formula & space group & case & method & largest long-time local moment (z component, paramagnetic DMFT) [Bohr magnetons] & maximum DMFT instantaneous local moment √⟨m_z²⟩ [Bohr magnetons] \\
\hline
Li2CrO3 & P-1 & double counting: fixed, kelvin: 600 & PBEsol+DMFT at 600 K with a fixed double counting, paramagnetic & 1.9 & 2.33 \\
MnAlF5 & Cmcm & u: 9.1, double counting: following, kelvin: 600 & PBEsol+DMFT at 600 K with U = 9.1 eV, paramagnetic & 4.9 & 4.94 \\
Cs2KFeF6 & Fm-3m & double counting: following, kelvin: 600 & PBEsol+DMFT at 600 K, paramagnetic & 4.8 & 4.81 \\
O'3-sodium nickelate & C2/m & u: 12.0, double counting: following, kelvin: 600 & PBEsol+DMFT at 600 K with U = 12 eV, paramagnetic & 1.0 & 1.39 \\
Li2FeO3 & C2/m & double counting: following, kelvin: 600 & PBEsol+DMFT at 600 K, paramagnetic & 3.8 & 3.93 \\
K2FeO3 & Cmcm & double counting: following, kelvin: 600 & PBEsol+DMFT at 600 K, paramagnetic & 3.6 & 3.82 \\